First-principles data

## ScTa2 (Fd-3m)
rMS-RPBEl results
cell volume V: 490.4 Å³
number of formula units Z: 8
volume per atom: 20.43 Å³

## SrNiSO6 (P312)
MS1 results
unit cell volume (9 atoms): 104.6 Å³

## monoclinic C2Si3 (C2/m)
PET-OMat-S (machine-learned potential) results
cell volume V (20 atoms): 246.0 Å³

## Na2GeO3 (Cmc21)
SevenNet-l3i5 (machine-learned potential) results
unit cell volume (Z = 4): 345.9 Å³
volume per atom: 14.41 Å³